1. NiAs-type CoSb, Ga at the Sb position (Ga_Sb), 1 out of 16: r2SCAN+SOC N(E) within ~0.4 eV of E_F 0.685 states/eV per atom
2. Zn2MoO4(TeO3) (P21): LAK heat of formation -1.81 eV per atom
3. Mn₂IBr₃ (P3̄m1): r2SCAN+U+rVV10 magnetic moment per atom 0.00 μ_B/atom
4. Sc₂NiSb (Amm2): r2SCAN+rVV10 atomic volume 19.9 Å³/atom
5. VCuAl₂ (P4/mmm): r2SCAN number of electrons in occupied 3d states per V atom 4.2, centroid of the occupied V 3d PDOS (E_F = 0) -1.96 eV, number of electrons in occupied 3d states per Cu atom 9.7, centroid of the occupied Cu 3d PDOS (E_F = 0) -3.95 eV, number of electrons in occupied 3p states per Al atom 2.4, centroid of the occupied Al 3p PDOS (E_F = 0) -4.12 eV
6. LaCr4C4 (I4/m): r2SCAN magnetic moment per atom 0.00 μ_B/atom
7. Ba₃Ge₄P₆ (P2₁/m): r2SCAN+rVV10 (remark: has imaginary modes; without LO-TO splitting) ω_max(Γ) 376 cm^-1
8. PaMo₂O₈ (Cm): r2SCAN heat of formation -2.57 eV per atom
9. BaInP (P3m1): PBEsol (remark: doubtful) average ε_∞ 15.13, static refractive index n(0) averaged over directions 3.890
10. Ta₅Ga₂Si (I4/mcm): r2SCAN magnetic moment per atom 0.00 μ_B/atom
11. GeBiTe₃ (R3̄): HSE06+D3(BJ) atomic volume 31.2 Å³/atom
12. TbCuSnS₃ (P2₁/m): r2SCAN (remark: 4f levels left out) energy above the hull (EAH) 31 meV atom⁻¹, mass density 5.46 g/cm3, ΔE_f with SOC -1.204 eV per atom
13. La₂CuAlS₅ (Cmc2₁): r2SCAN shifted to the HSE06 gap calculated absorption onset relative to the band gap 0.30 eV, absorption threshold for vertical transitions at α = 10 μm⁻¹ 3.20 eV, coefficient of direct absorption for 589 nm light 0.29 per μm, ideal solar conversion efficiency of a 0.5 micron thick PV cell without phonon-assisted absorption 16.1 %
14. YScRuSi₂ (I4̄m2): r2SCAN DOS(E_F) 0.40 per eV per atom
15. Ba₂HgS₃ (Pnma): r2SCAN+rVV10 shifted to the HSE06 gap calculated absorption onset relative to the band gap 0.07 eV, absorption threshold for vertical transitions at α = 10 μm⁻¹ 3.00 eV, coefficient of direct absorption for 589 nm light 0.00 per μm, ideal solar conversion efficiency of a 0.5 micron thick PV cell without phonon-assisted absorption 13.5 %
16. KZnP (P6₃/mmc), with the lattice vectors of RbZnP: PBEsol lowest ω_opt(Γ) (< 0 if imaginary) 46.37 cm^-1